Within r2SCAN, CaCoN in #123 is found to have an energy above hull of 23 meV/atom, a cohesive energy of 4.55 eV/atom and a density of 4.16 g/cm³.

Within r2SCAN, CaAsO2Br in #11 is found to have an energy above hull of 29 meV/atom, a cohesive energy of 4.44 eV/atom and a density of 3.98 g/cm³.

Within r2SCAN, TiWB2 in #38 is found to have a calculated band gap of 0.00 eV.

Within HSE06, Cd2MnS3 in #186 (+3% (11-20) biaxial strain) (remark: not the ground state) is found to have a calculated band gap of 1.74 eV.

Within Stillinger-Weber (force field), Hg2Zn4S3Se3 in #156 (+2% axial strain along [0001] at fixed cross-section) is found to have a lowest optical phonon at the zone centre (negative if imaginary) of 28.01 cm⁻¹.

Within HSE06, Sc5Co in #12 is found to have a density of states within about 0.2 eV of the Fermi level of 0.875 states/eV per atom.

Na8Sn4O11 in #1 was studied in r2SCAN, where its volume equals 12.6 Å³/atom.

Within r²SCAN+rVV10, C15H15N3O3S in #2 is found to have a mean electron mass of 3.60 m_e.

Cs2AgI5 in #69 was studied in r²SCAN+rVV10 shifted to the HSE06 gap, where its refractive index at 589 nm (along a) equals 1.82, its refractive index at 589 nm (along b) equals 3.05 and its refractive index at 589 nm (along c) equals 2.20.

Ni3Si in P63/mmc was studied in r2SCAN, where its interband ε2 (0.5 eV) equals 65, its interband ε2 (0.75 eV) equals 44, its interband ε2 (1 eV) equals 27, its interband ε2 (1.25 eV) equals 32, its interband ε2 (1.5 eV) equals 35 and its interband ε2 (2 eV) equals 19.

Within r²SCAN+rVV10, LiUI4 in #12 is found to have a distance to the next valence band of its spin of 0.00 eV.

Within HSE06, a (100)-oriented surface of BiAl2S4 in #126 (terminated by 2 S, with BiAl2 beneath, from the bulk band edges) is found to have a surface ionization energy of 7.17 eV.

Within PET-OMAD-S (machine-learned potential), ordered Mg0.5Zn0.5Sc in #225 is found to have a longitudinal speed of sound in a polycrystal of 5.226 km/s, a transverse speed of sound in a polycrystal of 2.895 km/s and an elastic Debye temperature of 353.9 K.

C10H17N3O5S in #4 was studied in r²SCAN+rVV10, where its electron mass (along b) equals 8.1 m_e, its electron mass (at 14° from a) equals 8.3 m_e and its electron mass (at 14° from the normal to the ab plane) equals 29 m_e.

InSbSeS2 in #160 was studied in HSE06, where its calculated least direct gap equals 1.42 eV.

Hole carriers in zinc tin phosphide in #115 was studied in r²SCAN+SOC (remark: The undoped crystal's own electrons and holes change the coefficient by 10 μV/K or more up to 10¹⁸ per cm³ at 900 K, and the second set's often at heavier doping and lower temperature too. Those values hang on the gap, and on giving electrons and holes the same relaxation time. r2SCAN usually makes a gap too narrow. HSE06 gives these bands a gap of 1.27 eV), where its highest power factor over relaxation time (300 K) equals 14 ×10¹⁰ W/(m K² s), its highest power factor over relaxation time (600 K) equals 42 ×10¹⁰ W/(m K² s) and its highest power factor over relaxation time (900 K) equals 77 ×10¹⁰ W/(m K² s).

Within PET-OMat-S (machine-learned potential), AgPSe in #62 is found to have a bulk modulus of 45 GPa.

BaCo(PO4)F in #19 was studied in r²SCAN+U, where its bulk over shear modulus equals 2.15, its longitudinal sound speed equals 5.06 km/s, its transverse sound speed equals 2.71 km/s, its mean sound speed equals 3.03 km/s, its Debye temperature equals 382 K and its minimum lattice thermal conductivity equals 1.0 W/(m K).

Within r2SCAN, Te_V in mcbirneyite (copper(II) orthovanadate) (sublattice concentration 1/4) (remark: doubtful: two programs disagree under PBEsol) is found to have a substitution energy of 6.52 eV.

SrMgZnAgSi2 in #8 was studied in TM, where its calculated band gap equals 0.00 eV.

Within r2SCAN, Ca2Ag2SeTeF2 in P4mm is found to have a mean electron mass of 0.29 m_e.

SmEr3S6 in P21/m (at 300 K) was studied in r2SCAN, where its lattice thermal conductivity within one 100 nm grain (a) equals 1.6 W/(m K), its lattice thermal conductivity within one 100 nm grain (b) equals 3.2 W/(m K) and its lattice thermal conductivity within one 100 nm grain (c) equals 2.0 W/(m K).

Within r²SCAN+U+rVV10, CuGe2O5 in #11 is found to have an energy of formation of -1.56 eV/atom.

zircon-type thulium vanadate (evaluated at temperature T = 300 K) was studied in r2SCAN, where its median free path (heat carriers) equals 30 nm, its median speed (heat carriers) equals 2.9 km/s and its median lifetime (heat carriers) equals 9.4 ps.